Simulation summary

r²SCAN+U gives rutile MoO2 in P42/mnm a saturation magnetization of 0.67 T and a P(E$_{F}$) of 100 %.
r²SCAN+U gives the indium niobium vanadium chloride In$_{2}$Nb$_{6}$VCl$_{18}$ in R$\bar{3}$, no. 148 a saturation magnetization of 0.057 T.